Computed values

In2S5 (Cc) | r2SCAN+rVV10 | density of states effective mass for electrons 0.34 m₀ | electron effective density of states (Nc) at 300 K 5.1e+18 cm^-3 | gap to the next-higher conduction band 0.61 eV | hole effective mass mp* 2.1 m₀ | effective hole mass for density of states calculations 4.2 m₀ | VB effective density of states at 300 K 2.1e+20 cm^-3
Na2MgUSe4 (P2/m) | r2SCAN+rVV10 | density of states effective mass for electrons 3.1 m₀ | electron effective density of states (Nc) at 300 K 1.4e+20 cm^-3 | gap to the next-higher conduction band in the same spin channel 0.21 eV | spin splitting between the conduction band edges 0.93 eV | hole effective mass mp* 1.6 m₀ | effective hole mass for density of states calculations 4.2 m₀
Ce(SO₄)(OH) (P2₁/c) | r2SCAN+U | density of states effective mass for electrons 31 m₀ | electron effective density of states (Nc) at 300 K 4.2e+21 cm^-3 | gap to the next-higher conduction band in the same spin channel 0.00 eV | spin splitting between the conduction band edges 0.75 eV | effective hole mass for density of states calculations 34 m₀ | VB effective density of states at 300 K 5.1e+21 cm^-3
CdZn3S4 (P-43m) | r²SCAN | density of states effective mass for electrons 0.19 m₀ | electron effective density of states (Nc) at 300 K 2.1e+18 cm^-3 | gap to the next-higher conduction band 1.42 eV | hole effective mass mp* 0.87 m₀ | effective hole mass for density of states calculations 2.5 m₀ | VB effective density of states at 300 K 1e+20 cm^-3
Cs₃CeAc₂O₆ (C2/m) | r2SCAN+U | density of states effective mass for electrons 0.89 m₀ | electron effective density of states (Nc) at 300 K 2.1e+19 cm^-3 | gap to the next-higher conduction band in the same spin channel 0.92 eV | spin splitting between the conduction band edges 0.02 eV | effective hole mass for density of states calculations 18 m₀ | VB effective density of states at 300 K 1.9e+21 cm^-3
Cs₂MnAuSe₄ (Amm2) | r2SCAN+rVV10 | density of states effective mass for electrons 0.93 m₀ | electron effective density of states (Nc) at 300 K 2.2e+19 cm^-3 | gap to the next-higher conduction band in the same spin channel 0.37 eV | hole effective mass mp* 4.6 m₀ | effective hole mass for density of states calculations 5.8 m₀ | VB effective density of states at 300 K 3.5e+20 cm^-3
CsSrCdBr₅ (C2/c) | r2SCAN+rVV10 | density of states effective mass for electrons 0.45 m₀ | electron effective density of states (Nc) at 300 K 7.5e+18 cm^-3 | gap to the next-higher conduction band 0.72 eV | hole effective mass mp* 4.4 m₀ | effective hole mass for density of states calculations 3.7 m₀ | VB effective density of states at 300 K 1.8e+20 cm^-3
U(P₂S₆)₂ (I4₁/a) | r2SCAN+rVV10 | density of states effective mass for electrons 9.5 m₀ | electron effective density of states (Nc) at 300 K 7.3e+20 cm^-3 | gap to the next-higher conduction band in the same spin channel 0.00 eV | spin splitting between the conduction band edges 0.83 eV | effective hole mass for density of states calculations 11 m₀ | VB effective density of states at 300 K 8.7e+20 cm^-3
RaSrPdF₆ (Aea2) | r²SCAN | density of states effective mass for electrons 23 m₀ | electron effective density of states (Nc) at 300 K 2.8e+21 cm^-3 | gap to the next-higher conduction band 0.00 eV | hole effective mass mp* 22 m₀ | effective hole mass for density of states calculations 28 m₀ | VB effective density of states at 300 K 3.7e+21 cm^-3
ZrP₂S₈ (P-4n2) | r2SCAN+rVV10 | density of states effective mass for electrons 4.0 m₀ | electron effective density of states (Nc) at 300 K 2e+20 cm^-3 | gap to the next-higher conduction band 0.00 eV | hole effective mass mp* 1.9 m₀ | effective hole mass for density of states calculations 6.7 m₀ | VB effective density of states at 300 K 4.4e+20 cm^-3
C6H4CuN4O2 (P212121) | r2SCAN+rVV10 | density of states effective mass for electrons 12 m₀ | electron effective density of states (Nc) at 300 K 1.1e+21 cm^-3 | gap to the next-higher conduction band in the same spin channel 0.00 eV | spin splitting between the conduction band edges 1.51 eV | hole effective mass mp* 13 m₀ | effective hole mass for density of states calculations 8.5 m₀
Sr5Ge2N6 (C2/c) | r²SCAN | density of states effective mass for electrons 0.30 m₀ | electron effective density of states (Nc) at 300 K 4.2e+18 cm^-3 | gap to the next-higher conduction band 0.91 eV | hole effective mass mp* 1.9 m₀ | effective hole mass for density of states calculations 2.8 m₀ | VB effective density of states at 300 K 1.2e+20 cm^-3
ZrRhAs (F-43m) | r²SCAN | density of states effective mass for electrons 3.4 m₀ | electron effective density of states (Nc) at 300 K 1.6e+20 cm^-3 | gap to the next-higher conduction band 0.15 eV | hole effective mass mp* 0.49 m₀ | effective hole mass for density of states calculations 1.6 m₀ | VB effective density of states at 300 K 4.9e+19 cm^-3
FeVO4 (Imma) | r2SCAN+U | density of states effective mass for electrons 1.8 m₀ | electron effective density of states (Nc) at 300 K 5.9e+19 cm^-3 | gap to the next-higher conduction band in the same spin channel 0.47 eV | hole effective mass mp* 3.0 m₀ | effective hole mass for density of states calculations 6.6 m₀ | VB effective density of states at 300 K 4.2e+20 cm^-3
Cu₂MgO₄ (Cmcm) | r²SCAN | density of states effective mass for electrons 2.3 m₀ | electron effective density of states (Nc) at 300 K 9e+19 cm^-3 | gap to the next-higher conduction band in the same spin channel 0.10 eV | hole effective mass mp* 2.2 m₀ | effective hole mass for density of states calculations 2.5 m₀ | VB effective density of states at 300 K 1e+20 cm^-3
CDO-type zeolite SiO₂ (Cmcm) | r²SCAN | density of states effective mass for electrons 0.63 m₀ | electron effective density of states (Nc) at 300 K 1.3e+19 cm^-3 | gap to the next-higher conduction band 0.56 eV | hole effective mass mp* 2.6 m₀ | effective hole mass for density of states calculations 4.1 m₀ | VB effective density of states at 300 K 2.1e+20 cm^-3